{"formula": "alpha-aluminum(III) oxide", "case": "Cu_i-C_O", "xc": "PBE0", "remark": "the host may rearrange around C_O–Cu_i(+3); a level of C_O–Cu_i may be missing", "binding energy of the complex (positive = bound) for C_O^•• + Cu_i^• → (C_O–Cu_i)^••• [eV]": 0.92}